We ran r2SCAN on Rb₂Fe₃S₄ (Ibam) and found that its net moment is 0.00 μB/formula unit.
When MgAl₇ (Fm3̄m) is calculated with LDA, the net moment is 0.00 μB/formula unit.
When Ca₁₀Bi₄O₃ (I4/mmm) is calculated with r2SCAN+rVV10, the net moment is 0.00 μB/formula unit.
When MgGaAlTe₄ (I4̄) is calculated with r2SCAN, the net moment is 0.00 μB/formula unit.
We ran r2SCAN on LuCoB₄ (Pbam) and found that its net moment is 0.00 μB/formula unit.
We ran r2SCANh on Cu₂MoO₅ (C2/m) and found that its net moment is 0.00 μB/formula unit.
When BaCaZn2 (Pmmn) is calculated with r2SCAN, the net moment is 0.00 μB/formula unit.
When B27-TiB is calculated with vdW-DF-cx, the net moment is 0.00 μB/formula unit.
When double perovskite Ba₂CuWO₆ is calculated with PBE, the net moment is 0.91 μB/formula unit.
When Ce₂IrPt₄Si₃ (Ibam) is calculated with r2SCAN, the net moment is 0.00 μB/formula unit.
We ran r2SCAN+rVV10 on scheelite-type NaIO₄ (I4₁/a) and found that its net moment is 0.00 μB/formula unit.
We ran PBEsol on Zr₂SnSb₃ (P4̄m2) and found that its net moment is 0.00 μB/formula unit.
We ran r2SCAN+rVV10 on VSeTe (P3m1) and found that its net moment is 1.28 μB/formula unit.
When LuCu₄Al₈ (I4/mmm) is calculated with r2SCAN, the net moment is 0.00 μB/formula unit.
When orthorhombic KMgCl₃ is calculated with r2SCAN+rVV10, the net moment is 0.00 μB/formula unit.
We ran LDA (VWN) on LiCuO2 (R-3m) (remark: not the ground state) and found that its net moment is 0.00 μB/formula unit.
We ran r2SCAN on Na₇CN₂ (P4/mmm) and found that its net moment is 0.00 μB/formula unit.
We ran PBE on CuAl2-type FeGe₂ and found that its net moment is 0.00 μB/formula unit.
We ran vdW-DF-C09 on TaMnNi5Rh (Pmmm) (remark: another spin order may be lower) and found that its net moment is 4.21 μB/formula unit.
When CoPt5Fe2 (I4/mmm) is calculated with r2SCAN (remark: another spin order may be lower), the net moment is 10.88 μB/formula unit.
When SrSn2GeSe4 (Cmmm) is calculated with r2SCAN+rVV10, the net moment is 0.00 μB/formula unit.
We ran r2SCAN+U on CuCo₂O₃ (R3̄m) and found that its net moment is 5.00 μB/formula unit.
When SrCu₂(BO₃)₂ (I4̄2m) is calculated with r2SCAN, the net moment is 0.00 μB/formula unit.
We ran r2SCAN on Gd₂RuGa₆ (Fm3̄m) and found that its net moment is 0.00 μB/formula unit.